According to r2SCAN+rVV10 with HSE06 band edges, Te on Cd's site in MgCdTe2 (Cm) (site 2a at 0.75 0 0.25, in the growth that favours it most) has a formation energy with Fermi level at valence band top (charge +2) of 0.76 eV, a formation energy with Fermi level at valence band top (charge +1) of 1.04 eV, a formation energy with Fermi level at valence band top (charge 0) of 1.75 eV, a formation energy with Fermi level at valence band top (charge -1) of 3.34 eV and a formation energy with Fermi level at valence band top (charge -2) of 4.98 eV. According to PBEsol, tetragonal LiIn5S4Se4 (P-42m) has a formation energy of -0.63 eV/atom.